Crystal, Symmetry, Functional, Result
AlRbP, "C2/m, monoclinic", HSE06, unit cell volume (12 atoms) 311.7 Å³
CuI, P4/nmm, HSE06+D3, unit cell volume 99.24 Å³; number of atoms in the cell 4; volume per atom 24.81 Å³
AlGa2P2Sb, "Imm2, orthorhombic", GGA-PBEsol, unit cell volume 274.0 Å³; number of formula units Z 2
Ti2SiC, "R3m, rhombohedral", r²SCAN, "unit cell volume (hexagonal axes, 12 atoms) 154.6 Å³; volume per atom 12.88 Å³"
WS2, "Pnma, orthorhombic", LDA, unit cell volume (Z = 4) 211.3 Å³
FeMn2, "C2/c, monoclinic", MACE-MPA-0 (machine-learned potential), unit cell volume (Z = 4) 127.7 Å³
Sr4Sc2C, I41/amd, r²SCAN, unit cell volume 1028 Å³; number of formula units Z 4
AlOs, "Pm-3m, cubic", r²SCAN, unit cell volume 26.92 Å³; number of formula units Z 1
LiEuAsS3, P21/c, r²SCAN, unit cell volume (Z = 4) 519.4 Å³
Sc2GeO5, "Cmc21, orthorhombic", r2SCAN+rVV10, unit cell volume (32 atoms) 380.3 Å³
MgTe2O5, "Pbcn, orthorhombic", GGA-PBEsol, unit cell volume (Z = 4) 462.4 Å³; volume per atom 14.45 Å³
Ca2LaNbO6, C2/m, HSE06, unit cell volume 284.5 Å³; number of atoms in the cell 20; volume per atom 14.23 Å³